{"compound": "tetragonal Li2PdH2", "space_group": "I4/mmm, #139", "method": "DFT-r2SCAN", "Re ε_r at 633 nm wavelength": -6.0, "Im(ε) at 633 nm": 3.2}
{"compound": "tetragonal Ti2VAu", "space_group": "P42/mmc, #131", "method": "DFT-r2SCAN", "minimum optical phonon frequency ω_min at the Γ point (imaginary modes negative) [cm-1]": 98.05}
{"compound": "Zr(0001) [P63/mmc]/HfTe2(0001) [P-3m1] interface", "method": "r²SCAN+rVV10", "work of separation per unit area [J/m^2]": 1.55, "minimum interfacial distance [Å]": 2.86, "contact potential V_c [eV]": -0.504}
{"compound": "cubic Pt3Au", "space_group": "Pm-3m, #221", "method": "DFT-r2SCAN", "imaginary dielectric function ε_2 (interband only) at 0.5 eV": 109, "imaginary dielectric function ε_2 (interband only) at 0.75 eV": 61, "imaginary dielectric function ε_2 (interband only) at 1 eV": 39, "imaginary dielectric function ε_2 (interband only) at 1.25 eV": 32, "imaginary dielectric function ε_2 (interband only) at 1.5 eV": 25, "imaginary dielectric function ε_2 (interband only) at 2 eV": 18}